Calculated properties

## LaKGeS$_{4}$ (space group P2$_{1}$)
r2SCAN meta-GGA results
powder d$_{eff}$: 2.70 pm/V
largest nonlinear optical coefficient d with fundamental and second harmonic polarised in the same direction: 5.90 pm/V
Miller δ: 0.061 pm/V

## InTiF5 (space group Immm)
r2SCAN+U results
powder d$_{eff}$: 0.00 pm/V
largest nonlinear optical coefficient d with fundamental and second harmonic polarised in the same direction: 0.00 pm/V

## Ti3O3N2 (space group Cm)
r2SCAN meta-GGA results
powder d$_{eff}$: 16.1 pm/V
largest nonlinear optical coefficient d with fundamental and second harmonic polarised in the same direction: 26.5 pm/V
Miller δ: 0.049 pm/V

## 4H-zinc sulphide
r2SCAN meta-GGA results
powder d$_{eff}$: 5.77 pm/V
largest nonlinear optical coefficient d with fundamental and second harmonic polarised in the same direction: 11.4 pm/V
Miller δ: 0.067 pm/V